Calculated properties

According to DFT-PBEsol, AuCs [Pm-3m] (-1% isotropic strain within the (001) plane) has a VRH shear modulus G of 8.46 GPa, an isotropic Young's modulus in the Voigt–Reuss–Hill (VRH) scheme of 21.62 GPa, an E(ε) − E(0) of 0.653 meV/atom, a direction-averaged in-plane stress σ$_{ip}$ (positive for tension) of -0.216 GPa and a Poisson's ratio from the Hill-averaged bulk and shear moduli of 0.278.
At the HSEsol level, a sheet of AsBiSe$_2$Te (180°-twisted bilayer, Te-on-Bi stacking) shows a theoretical energy gap of 0.68 eV.
According to r2SCAN+rVV10, BeGa2Te4 [I-4] has a static k value of 11.3.
At the r2SCAN+U level, Mg2CoMoO6 [R3] shows a density of 4.72 g/cm^3 and a decomposition energy (negative if stable) of 41 meV/atom.
At the DFT-HSE06 level, AlF$_7$Mg$_2$ [Cm] shows a theoretical energy gap of 8.61 eV.
At the PBE+D3(BJ) level, a sheet of BiSb$_5$Se$_3$Te$_6$ [Cm] (2-layer-thick film) shows an energy of cleavage of 0.44 J/m2.
According to DFT-r2SCAN, CaF$_2$ [Pnma] (ISPIN = 1) has a density of 3.52 g/cm^3 and an atomization energy per atom of 5.49 eV atom⁻¹. In the lab, CaF2 (Fm-3m) shows a density of 3.18 g/cm³ (natural) and a cohesive energy of 1548 kJ/mol (enthalpy of atomization).
According to DFT-PBEsol, HfSiC2 [R3m] (+2.4% biaxial strain in the (0001) plane) (remark: doubtful) has a hole conductivity effective mass (directional harmonic mean) of 1.098 mₑ.
At the DFT-PBEsol level, SrHg2Cd [Fm-3m] shows a density of 10.00 g/cm^3 and a D(E$_F$) of 0.52 per eV per atom.
According to DFT-r2SCAN, B$_2$Mn$_2$W [P4/m] has a density of 10.62 g/cm^3, a decomposition energy (negative if stable) of 39 meV/atom, an atomization energy per atom of 5.72 eV atom⁻¹ and a D(E$_F$) of 0.30 per eV per atom.
At the DFT-PBEsol level, Ga2AlN3 [I-4m2] shows a bulk modulus K of 193 GPa.
At the DFT-r2SCAN level, CdO$_6$Sn$_2$Sr [R3] shows an electron band mass of 0.27 mₑ.
According to DFT-r2SCAN, AuH$_3$Mg$_3$Pd$_2$ [P-3m1] has an E$_{form}$ of -0.40 eV atom⁻¹.
According to DFT-PBEsol, AgAlS$_2$ [P3m1] (+2% uniaxial deformation along [1-100]) has an E(ε) − E(0) of 2.245 meV/atom and a uniaxial normal stress (compression negative) of 1.974 GPa.
According to r2SCAN+U, CdF$_6$MoNa [P-31c] has a density of 4.57 g/cm^3 and a decomposition energy (negative if stable) of 19 meV/atom.
At the DFT (LDA) level, CoN$_3$Th$_2$ [Immm] shows a D(E) averaged from about 0.4 eV below to about 0.4 eV above E$_F$ of 0.401 states/eV per atom.
At the r2SCAN+rVV10 level, HS$_4$ScSi [Cm] shows a magnetic moment of 0.00 Bohr magnetons per atom.
According to DFT-r2SCAN, Al$_2$CaNi [Cmcm] has a magnetic moment of 0.00 Bohr magnetons per atom.
According to r2SCAN+U, Ba$_2$O$_6$ScW [I4/mmm] has a mean atomic volume of 13.8 Å³ per atom.
At the DFT-PBEsol level, NiAgIn2 [Fm-3m] shows a frequency of the lowest Γ-point optical mode (negative values denote imaginary frequencies) of 80.91 cm⁻¹.
According to DFT-r2SCAN, AlCMo$_2$ [P-6m2] (keeping the Mo$_2$CSi lattice) has a ρ$_{ab}$ (phonon-limited, 300 K) of 27.27 μΩ·cm, a c-axis resistivity due to electron-phonon scattering at 300 K of 79.71 μΩ·cm, an electron-phonon interaction constant lambda of 0.615 and an electron MFP at 300 K of 3.299 nm.
At the DFT-PBE level, ordered InAg$_2$Cl$_{2.5}$Br$_{0.5}$ [P3m1] ((10-10) plane strained biaxially by +2%, remaining dimensions unchanged) shows a mean nearest-neighbour distance of 2.738 Å, a distance from silver to the closest atom in its first coordination shell of 2.616 Å and a largest Ag–ligand distance in the first coordination shell of 2.772 Å.
At the r2SCAN+rVV10 level, CuMnP$_2$S$_6$ [C2] shows a density of 3.14 g/cm^3, a decomposition energy (negative if stable) of 26 meV/atom and an atomization energy per atom of 3.78 eV atom⁻¹.
At the PET-OMat, quasi-harmonic to first order (on a structure that the potential relaxed and DFT didn't) level, LuN$_5$U$_4$ [I4/mmm] shows a MLIP-predicted CLTE at T = 300 K, averaged over the three axes of 6.4 ppm/K, an average coefficient of linear thermal expansion between 300 and 1000 K from a machine-learned interatomic potential of 7.2 ppm/K, an average Grüneisen parameter at 300 K from a machine-learning potential of 1.44, an a-axis CTE at 300 K (MLIP) of 7.0 ppm/K, a linear thermal expansion coefficient along the b axis at 300 K from a machine-learned potential of 7.0 ppm/K and a MLIP-predicted c-axis CTE at 300 K of 5.0 ppm/K.
At the DFT-PBE level, CTa [P6$_3$/mmc] shows a magnetic moment of 0.00 Bohr magnetons per atom.
At the r2SCAN, for the best-conducting or the mean polarisation level, Bi$_2$Tl [P6/mmm] shows a lowest plasmon energy (best-conducting or mean polarization) of 11.59 eV.
According to r2SCAN+rVV10, Au$_5$Hg$_2$P$_6$ [C2/m] has a density of 10.02 g/cm^3, an atomization energy per atom of 3.34 eV atom⁻¹ and a D(E$_F$) of 0.24 per eV per atom.
At the DFT-r2SCAN level, EuHO$_4$Ti [C2/m] shows a theoretical energy gap of 0.57 eV.
According to PBE+D3(BJ), rhombohedral SbI3 [R-3] has a static k value of 16.1. Experimentally, SbI3 (R-3) has a static permittivity of 9.1 (at 375 MHz).
According to AM05, 3R-CaSi2 [R-3m] has a D(E) averaged from about 0.2 eV below to about 0.2 eV above E$_F$ of 0.285 states/eV per atom and an average band velocity magnitude at E$_F$ of 4.122 10⁵ m/s.
At the DFT-r2SCAN level, FK$_3$O$_4$Te [P-43m] shows a density of 3.00 g/cm^3, a decomposition energy (negative if stable) of 46 meV/atom and an atomization energy per atom of 3.71 eV atom⁻¹.
At the DFT-r2SCAN level, CsO [Immm] shows a largest O–ligand distance in the first coordination shell of 1.511 Å.